[r2SCAN+U] Cr(BF4)2 (space group C2/c): magnetic moment on the chromium atom = 3.20 μ_B
[DFT-r2SCAN] YbPd₂Si₂ (space group I4/mmm, tetragonal): magnetic moment on the ytterbium atom = 0.27 μ_B
[DFT-r2SCAN] SrCuNpSe4 (space group P21/m): magnetic moment on the copper atom = -0.07 μ_B, magnetic moment on the neptunium atom = 3.50 μ_B
[DFT-r2SCAN] PdCr2S4 (space group Fd-3m): magnetic moment on the palladium atom = -0.46 μ_B, magnetic moment on the chromium atom = 2.64 μ_B, magnetic moment on the sulfur atom = -0.16 μ_B